Computed values

We ran r2SCAN+rVV10 on aluminum thiophosphate (space group P-42c) and found that its band gap pressure coefficient is -206 meV/GPa, its calculated bandgap volume deformation potential αV is 3.28 eV, its calculated volume deformation potential of the minimum direct band gap is 1.88 eV and its incompressibility K is 15.9 GPa.